{"formula": "Ga2Te5", "sg": "C2/m", "xc": "r²SCAN+rVV10", "rms vibrational amplitude of gallium along a single axis at T = 0 K [angstrom]": 0.048, "rms vibrational amplitude of tellurium along a single axis at T = 0 K [angstrom]": 0.043}
{"formula": "alpha-BaB2O4", "xc": "DFT (r2SCAN)", "rms vibrational amplitude of barium along a single axis at T = 0 K [angstrom]": 0.040, "rms vibrational amplitude of boron along a single axis at T = 0 K [angstrom]": 0.059, "rms vibrational amplitude of oxygen along a single axis at T = 0 K [angstrom]": 0.066}
{"formula": "Ba4NdMn3O12", "sg": "R-3m", "xc": "r²SCAN+U", "rms vibrational amplitude of barium along a single axis at T = 0 K [angstrom]": 0.040, "rms vibrational amplitude of neodymium along a single axis at T = 0 K [angstrom]": 0.032, "rms vibrational amplitude of manganese along a single axis at T = 0 K [angstrom]": 0.037, "rms vibrational amplitude of oxygen along a single axis at T = 0 K [angstrom]": 0.064}
{"formula": "Pd2Ga2Al", "sg": "P-3m1", "xc": "DFT (r2SCAN)", "rms vibrational amplitude of palladium along a single axis at T = 0 K [angstrom]": 0.037, "rms vibrational amplitude of gallium along a single axis at T = 0 K [angstrom]": 0.044, "rms vibrational amplitude of aluminum along a single axis at T = 0 K [angstrom]": 0.055}
{"formula": "Sr2CoWO6", "sg": "P21/c", "xc": "r²SCAN+U", "rms vibrational amplitude of strontium along a single axis at T = 0 K [angstrom]": 0.042, "rms vibrational amplitude of cobalt along a single axis at T = 0 K [angstrom]": 0.039, "rms vibrational amplitude of tungsten along a single axis at T = 0 K [angstrom]": 0.026, "rms vibrational amplitude of oxygen along a single axis at T = 0 K [angstrom]": 0.059}
{"formula": "Ba2CaSe3", "sg": "P-3m1", "xc": "r²SCAN+rVV10", "rms vibrational amplitude of barium along a single axis at T = 0 K [angstrom]": 0.039, "rms vibrational amplitude of calcium along a single axis at T = 0 K [angstrom]": 0.054, "rms vibrational amplitude of selenium along a single axis at T = 0 K [angstrom]": 0.045}
{"formula": "Cu3InO6", "sg": "Cmmm", "xc": "DFT (r2SCAN)", "rms vibrational amplitude of copper along a single axis at T = 0 K [angstrom]": 0.036, "rms vibrational amplitude of indium along a single axis at T = 0 K [angstrom]": 0.036, "rms vibrational amplitude of oxygen along a single axis at T = 0 K [angstrom]": 0.053}
{"formula": "monoclinic HfF4", "xc": "DFT (r2SCAN)", "rms vibrational amplitude of hafnium along a single axis at T = 0 K [angstrom]": 0.026, "rms vibrational amplitude of fluorine along a single axis at T = 0 K [angstrom]": 0.061}